1. GaZn2NiLa (Imm2): r2SCAN absorption of a small sphere in water (400 to 700 nm) 20 μm²/μm³, absorption of a small sphere in water (700 to 1350 nm) 5.1 μm²/μm³
2. B2 CoFe, (110) slab: PET-MAD adsorption energy of whole N2 by a learned potential, which relaxed the structures -1.55 eV
3. SnAgFrCl2F4 (C2), -0.8% (001) biaxial strain: HSE06 computed band gap 4.4 eV
4. a-ZnO-GeO2-Ga2O3 (26 mol% GeO2 and 4.2 mol% Ga2O3, balance ZnO): r²SCAN+rVV10 (remark: a learned potential made the glass) density 5.074 g/cm³, Young's modulus 76.6 GPa, mean coordination of the cations 4.19, mean bond length 1.925 Å, formation energy -1.66 eV/atom